Crystal & Symmetry & Theory & Result \\
\hline
Nb₃W₂Mo₂ & P1̄ & r2SCAN meta-GGA & elastic stiffness constant C11 320 GPa; elastic stiffness constant C12 197 GPa; elastic stiffness constant C13 199 GPa; elastic stiffness constant C22 364 GPa; elastic stiffness constant C23 168 GPa; elastic stiffness constant C33 359 GPa \\
Y3Ge5 & Fdd2 & r2SCAN meta-GGA & elastic stiffness constant C44 47.6 GPa; elastic stiffness constant C55 48.4 GPa; elastic stiffness constant C66 33.3 GPa \\